{"formula": "non-crystalline S-As-Sb-Ge (21 at.% As, 13 at.% Sb and 6 at.% Ge, balance S)", "xc": "r2SCAN+D3", "remark": "a learned potential made the glass", "formation energy [eV per atom]": -0.160}
{"formula": "amorphous Si55Mg25Ta11Ti9 oxide", "xc": "r²SCAN", "remark": "a learned potential made the glass", "formation energy [eV per atom]": -2.944}
{"formula": "non-crystalline Se-Ge-Sb (16 at.% Ge and 14 at.% Sb, balance Se)", "xc": "r2SCAN+D3", "remark": "a learned potential made the glass", "formation energy [eV per atom]": -0.147}
{"formula": "amorphous Si15Se69.7S15.3", "xc": "r2SCAN+D3", "remark": "a learned potential made the glass", "formation energy [eV per atom]": -0.158}
{"formula": "non-crystalline Te-Ge-Sb (37 at.% Ge and 17 at.% Sb, balance Te)", "xc": "r2SCAN+D3", "remark": "a learned potential made the glass", "formation energy [eV per atom]": 0.051}